Calculated properties

1. ZrIn₂Ga (I4/mmm, No. 139): TPSS volume of the unit cell (Z = 2) 163.8 Å³
2. MgCdZnSe₃ (Cm, No. 8): DFT-r2SCAN volume of the unit cell (12 atoms) 311.1 Å³
3. CsGaSi₇Te₁₂ (P1, No. 1): DFT-HSE06 volume of the unit cell 954.2 Å³, number of atoms in the cell 21, volume per atom 45.44 Å³
4. SmBiTe₃ (R3m, No. 160): HSE06+D3 volume of the unit cell (hexagonal axes, 15 atoms) 491.1 Å³
5. W2Nb2SSe7 (P3m1): GFN1-xTB (tight binding) volume of the unit cell 216.7 Å³, number of atoms in the cell 12
6. schreibersite (triiron phosphide): PBE+D3 volume of the unit cell (Z = 8) 345.6 Å³, volume per atom 10.80 Å³
7. Mg₂SiO₄ (magnesium orthosilicate) (C2/m, No. 12): TPSS volume of the unit cell (14 atoms) 129.3 Å³
8. MgZn2-type ZrOs₂: DFT-r2SCAN volume of the unit cell 200.9 Å³, number of formula units Z 4, volume per atom 16.74 Å³
9. AgGaSe2O8 (C2/m): MACE-MPA-0 (machine-learned potential) volume of the unit cell (24 atoms) 362.1 Å³
10. Cs₂MnTe₂ (Ibam, No. 72): r2SCAN+rVV10 volume of the unit cell (Z = 4) 855.4 Å³
11. Fe₅PtNi₆ (Cmmm, No. 65): EAM (force field) volume of the unit cell 271.1 Å³, number of formula units Z 2
12. Cu₃NiO₆ (P3̄m1, No. 164): DFT-r2SCAN volume of the unit cell 115.2 Å³, number of atoms in the cell 10
13. Ba3Mn2S8 (R-3m): DFT-PBEsol (remark: not the ground state) volume of the unit cell (hexagonal axes, Z = 3) 939.3 Å³, volume per atom 24.08 Å³
14. MoRhPt (I4mm, No. 107): DFT (LDA) volume of the unit cell (Z = 2) 85.75 Å³, volume per atom 14.29 Å³
15. Ti₅CoGa₄ (P4/mmm, No. 123): DFT-r2SCAN volume of the unit cell (10 atoms) 150.3 Å³
16. SnSi5 (P3m1): PET-OMAD-S (machine-learned potential) volume of the unit cell (6 atoms) 132.9 Å³
17. Sc₅Ti₃As₈ (Cm, No. 8): PET-MAD-S 1.6 (machine-learned potential) volume of the unit cell 625.1 Å³, number of atoms in the cell 32, volume per atom 19.53 Å³
18. MgBeSbH (P3m1, No. 156): rSCAN volume of the unit cell (Z = 1) 61.87 Å³
19. Ga2Al2AsSb3 (R3m): DFT-PBEsol volume of the unit cell (hexagonal axes) 659.8 Å³, number of formula units Z 3
20. MgHfIrZn (F4̄3m, No. 216): PET-OMAD-S (machine-learned potential) volume of the unit cell (16 atoms) 259.9 Å³
21. CaNa₂SiSTe₃ (Cm, No. 8): DFT-PBEsol volume of the unit cell (Z = 2) 438.5 Å³, volume per atom 27.41 Å³
22. LuTiNbO6 (R3): DFT-r2SCAN volume of the unit cell (hexagonal axes) 355.6 Å³, number of formula units Z 3
23. Y₂PdTe (R3̄m, No. 166): DFT-HSE06 volume of the unit cell (hexagonal axes, Z = 3) 324.6 Å³, volume per atom 27.05 Å³
24. Ce₂Fe₃CoP₄ (C222, No. 21): DFT-r2SCAN volume of the unit cell (20 atoms) 296.8 Å³
25. Lu₂CoRu₅B₄ (Cmmm, No. 65): AM05 volume of the unit cell 295.7 Å³, number of formula units Z 2
26. WNi4 (Immm): DFT-r2SCAN volume of the unit cell 115.6 Å³, number of formula units Z 2
27. NaClO₃ (sodium chlorate) (P2₁3, No. 198): DFT-PBE volume of the unit cell (Z = 4) 302.4 Å³
28. Pb3TaZr2O9 (P-3m1): DFT-r2SCAN volume of the unit cell (15 atoms) 211.4 Å³
29. Mg2Cu3Sb (R-3m): DFT-r2SCAN volume of the unit cell (hexagonal axes, Z = 3) 293.6 Å³
30. InAl₃P₃As (Amm2, No. 38): PET-OMat-S (machine-learned potential) volume of the unit cell 364.5 Å³, number of formula units Z 2
31. C₅H₅ClIAs (P2₁/m, No. 11): rVV10 volume of the unit cell 421.2 Å³, number of formula units Z 2, volume per atom 16.20 Å³
32. tetragonal BaO2 (I4/mmm): DFT-HSE06 volume of the unit cell (Z = 2) 99.13 Å³, volume per atom 16.52 Å³